Na2VBr2Cl2 (Cmmm) was studied in r²SCAN+SOC, where its orbital magnetic moment of vanadium with spins along [1 −0.01 0] equals -0.015 μ_B.
MoCr2B4 (Immm, #71) was studied in r²SCAN+SOC, where its m_orb(Mo) for M ∥ b equals -0.002 μ_B.
Within r²SCAN+SOC, CrRu2Ir (Pnma, #62) is found to have an orbital moment μL of Cr for spins parallel to the a axis of 0.032 μ_B, an orbital moment μL of Ir for spins parallel to the a axis of -0.004 μ_B and a m_orb(Cr) for M ∥ b of 0.030 μ_B.
MnCo2AuN (P4/mmm) was studied in r²SCAN+SOC, where its orbital moment μL of Co for spins parallel to the a axis equals 0.065 μ_B.
Within r²SCAN+SOC, FrCrN2 (Fd-3m, #227) is found to have an orbital moment μL of Cr for spins parallel to the a axis of -0.015 μ_B.
Within r²SCAN+SOC, Pb2GdAl3O8 (Pn-3m, #224) is found to have an orbital moment μL of Gd for spins parallel to the a axis of 0.012 μ_B.
TaFeRhAl (F-43m) was studied in r²SCAN+SOC, where its orbital moment μL of Fe for spins parallel to the a axis equals 0.034 μ_B.
Within r²SCAN+SOC, MnPd2Au5 (Pbam, #55) is found to have a palladium orbital moment m_orb for S ∥ c of 0.005 μ_B and an orbital moment μL of Pd for spins parallel to the a axis of 0.002 μ_B.